Calculated properties

formula	space group	case	functional	remark	result
In2SiTe6	C2/c	holes	r2SCAN+SOC	The undoped crystal's own electrons and holes change the coefficient by 10 μV/K or more up to 10¹⁹ per cm³ at 900 K, and the second set's often at heavier doping and lower temperature too. Those values, of which some even have their sign reversed, hang on the gap, and on giving electrons and holes the same relaxation time. r2SCAN usually makes a gap too narrow. HSE06 gives these bands a gap of 1.22 eV	maximum PF/τ at 300 K 9.7 ×10¹⁰ W/(m K² s); maximum PF/τ at 600 K 16 ×10¹⁰ W/(m K² s); maximum PF/τ at 900 K 18 ×10¹⁰ W/(m K² s)
Ge2Te2S	Cmc2_1	-	r2SCAN+rVV10	-	mean net atomic charge of Ge from Bader analysis 0.62 e; mean net atomic charge of Te from Bader analysis -0.20 e; mean net atomic charge of S from Bader analysis -0.83 e
Ag3Sc(AsO4)2	C2/m	valence-band holes	r2SCAN+SOC	The undoped crystal's own electrons and holes change the coefficient by 10 μV/K or more up to 10¹⁸ per cm³ at 900 K, and the second set's often at heavier doping and lower temperature too. Those values hang on the gap, and on giving electrons and holes the same relaxation time. r2SCAN usually makes a gap too narrow. HSE06 gives these bands a gap of 2.61 eV; The holes are so heavy that they may hop rather than move in bands, which the calculation assumes	thermopower S with 1e+18 carriers/cm³ at 900 K 723 μV K⁻¹; thermopower S with 1e+19 carriers/cm³ at 900 K 604 μV K⁻¹; thermopower S with 1e+20 carriers/cm³ at 900 K 406 μV K⁻¹; thermopower S with 1e+21 carriers/cm³ at 900 K 202 μV K⁻¹
LaAuS2	C2/m	-	HSE	-	calculated E_g (direct) 2.32 eV; calculated electronic band gap E_g with SOC included 2.23 eV; calculated SOC-corrected minimum direct gap 2.27 eV
MgYbGa4	P-6m2	(11-20) surface plane, 8.7 Å thick layer	r²SCAN	-	mean distance to the closest neighbouring atom 2.705 Å; film thickness measured between the outermost atomic centers 7.050 Å; shortest interatomic distance d_min 2.588 Å
La2Rh2Pd4B	P4/mmm	-	r²SCAN	-	shortest Rh–B bond length 2.14 Å; shortest Pd–B bond length 2.17 Å; nearest-neighbour Pd–Pd distance 2.93 Å; shortest La–Pd bond length 2.98 Å
CaScIrO6	P-31c	-	r²SCAN	-	occupation n_3d per Sc atom 1.2; occupied Sc 3d band center relative to the Fermi level -3.23 eV; occupation n_5d per Ir atom 5.8; occupied Ir 5d band center relative to the Fermi level -5.82 eV; occupation n_2p per O atom 4.9; occupied O 2p band center relative to the Fermi level -2.83 eV
Li3NbS4	I-43m	-	r2SCAN shifted to the HSE06 gap	-	RI (long-wavelength limit) 2.74; optical dielectric constant 7.48; refractive index at 589 nm 3.19; photon energy hν at the 1 per micron onset of direct absorption 2.36 eV; calculated absorption onset energy minus bandgap 0.09 eV; photon energy hν at the 10 per micron onset of direct absorption 2.56 eV
film of I4_1/amd tin (100) on P-43m copper tantalum selenide (110)	-	-	r2SCAN+rVV10	this method failed a lab check: work of separation	work of separation (WoS) 0.65 J/m2
Mg2GaO2(BO3)	C2/c	-	r²SCAN	-	atomic volume 9.4 Å³/atom
Y4Mg3Ni2	P2/m	-	r²SCAN	-	mean net atomic charge of Y from Bader analysis 1.25 e; mean net atomic charge of Mg from Bader analysis -0.18 e; mean net atomic charge of Ni from Bader analysis -2.23 e
CsCuScCl5	C2/c	-	HSE	-	calculated E_g (direct) 3.14 eV; calculated electronic band gap E_g with SOC included 3.10 eV
La2SnSe	Cmcm	-	r2SCAN+rVV10	-	mean net atomic charge of La from Bader analysis 1.41 e; mean net atomic charge of Sn from Bader analysis -1.31 e; mean net atomic charge of Se from Bader analysis -1.52 e
V6Zn	R-3	-	r²SCAN	-	density of states at the Fermi level 1.00 per eV per atom
La3Ru3Zn	P2_1/m	-	r²SCAN	-	shortest Ru–Zn bond length 2.60 Å; nearest-neighbour Ru–Ru distance 2.62 Å; shortest La–Ru bond length 2.73 Å
ordered Ga0.75Al0.25P	P-43m	point defect Si_P	r2SCAN, against HSE06's band edges	-	acceptor ionization energy 0.33 eV; ionisation energy of the defect's deepest level with respect to the closer band edge 0.33 eV